Calculated properties

Task: estimate the r2SCAN result for the 155Gd Mössbauer resonance in Gd₂VO₄(PO₄) [I4̄m2].
Answer: mean isomer shift against a source in SmPd3 0.60 mm/s